Simulation summary

When Ba₂SeF₂ (I4/mmm) is calculated with ωB97X, the volume of the unit cell is 250.1 Å³ and the number of formula units Z is 2.